r2SCAN meta-GGA gives BaCoIn3 [Pm-3m] a unit cell volume of 127.7 Å³, a number of atoms in the cell of 5 and a volume per atom of 25.54 Å³. DFT (PBEsol) predicts that SrPd2In [Pmma] has a cell volume (Z = 2) of 176.5 Å³. r2SCAN meta-GGA gives Bi2O3 [C2] a cell volume V of 1090 Å³ and a number of formula units Z of 12. r²SCAN-L gives sodium chromium disulfide (NaCrS2) [P-3m1] a volume of the conventional unit cell (Z = 1) of 70.79 Å³. r²SCAN+D4 gives La3Te2I5 [P2_1/m] a cell volume V (Z = 2) of 807.8 Å³ and a volume per atom of 40.39 Å³. r2SCAN meta-GGA predicts that B2 AuZn has a volume of the conventional unit cell (2 atoms) of 31.49 Å³. r2SCAN meta-GGA predicts that LaRh6Ge4 [P-6m2] has a unit-cell volume (11 atoms) of 173.4 Å³. r²SCAN+rVV10 predicts that AgNpSbS4 [Imma] has a volume of the conventional unit cell of 700.8 Å³, a number of atoms in the cell of 28 and a volume per atom of 25.03 Å³. SevenNet-0 (machine-learned potential) gives NiCuAl3 [P3m1] a unit-cell volume of 71.89 Å³ and a number of atoms in the cell of 5. r2SCAN meta-GGA gives NiSiGe [F-43m] a cell volume of 170.1 Å³, a number of formula units Z of 4 and a volume per atom of 14.17 Å³. MACE-MPA-0 (machine-learned potential) gives tantalum diantimonide (TaSb2) [I4/mcm] a volume of the unit cell (12 atoms) of 263.3 Å³. r2SCAN meta-GGA predicts that Nb2VS4 [Pnnm] has a cell volume V of 241.8 Å³ and a number of formula units Z of 2. CHGNet 0.3.0 (machine-learned potential) gives ZrOS [F-43m] a volume of the unit cell (Z = 4) of 193.6 Å³. r2SCAN meta-GGA predicts that lead tin fluoride (PbSnF4) [P4/mmm] has a cell volume V (6 atoms) of 101.2 Å³. r2SCAN meta-GGA gives Ra2PbTeO6 [Fm-3m] a unit cell volume of 670.3 Å³ and a number of atoms in the cell of 40. PET-OMAD-S (machine-learned potential) predicts that BaCaCu2O4 [Amm2] has a cell volume V of 231.1 Å³ and a number of formula units Z of 2.